First-principles data

PET-OMat-S (machine-learned potential) gives TaV3Pt4 (Pmm2) a cell volume V of 121.7 Å³ and a number of formula units Z of 1.
GGA-PBEsol predicts that NiAs-type cobalt arsenide has a cell volume V (4 atoms) of 52.89 Å³.
r²SCAN gives FrBiBr6 (R-3) a cell volume V (hexagonal axes) of 900.7 Å³ and a number of formula units Z of 3.
GGA-PBEsol predicts that SrLa2CuAg5 (Amm2) has a cell volume V of 424.8 Å³ and a number of formula units Z of 2.
r2SCAN+rVV10 gives GdSI (Pmmn, No. 59) a cell volume V of 209.3 Å³ and a number of atoms in the cell of 6.
vdW-DF-cx gives Al3B5N8 (Pmm2, No. 25) a cell volume V (16 atoms) of 157.4 Å³ and a volume per atom of 9.834 Å³.
HSE gives Pd3C (R-3c, No. 167) a cell volume V (hexagonal axes, 24 atoms) of 313.2 Å³.
GGA-PBEsol predicts that Cd3Hg2SeS4 (Imm2, No. 44) has a cell volume V of 514.7 Å³, a number of formula units Z of 2 and a volume per atom of 25.74 Å³.